Computed values

| formula | space group | functional | calculated onset above band gap [eV] | onset of direct absorption at 10 per μm [eV] | direct absorption at 589 nm [per μm] | efficiency of an ideal solar cell 0.5 μm thick by direct absorption [%] |
|---|---|---|---|---|---|---|
| orthorhombic Cs₂InP | Amm2, #38 | r2SCAN+rVV10 shifted to the HSE06 gap | 0.02 | 1.55 | 12 | 23.6 |
| orthorhombic Ca₄FeN₄ | Ibca, #73 | r2SCAN shifted to the HSE06 gap | 0.22 | 2.29 | 3.6 | 22.3 |
| rhombohedral ZnCo₃O₇ | R3̄, #148 | r2SCAN+U shifted to the HSE06 gap | 0.04 | 2.47 | 0.00 | 15.0 |
| Na2BaPuBr8 | P2/m | r2SCAN+rVV10 shifted to the HSE06 gap | 0.32 | 3.94 | 3.1 | 20.4 |